Simulation summary

- Bi$_{4}$Ge$_{3}$O$_{12}$ (space group I-43d, no. 220), germanium on the bismuth site (Ge$_\text{Bi}$), in the growth that favours it most: r2SCAN with HSE06 band edges defect formation enthalpy with the Fermi energy at midgap 1.71 eV
- Bi$_{2}$CaBa$_{2}$ (space group Cmc2$_{1}$, no. 36), lanthanum replacing barium (La$_\text{Ba}$), site 4a at 0 0.04 0, in the growth that favours it most: r2SCAN+rVV10 with HSE06 band edges defect formation enthalpy with the Fermi energy at midgap 0.53 eV